DFT results

[PBE] NpRh4As3 [P4/mmm]: magnetic moment per formula unit = 0.00 μB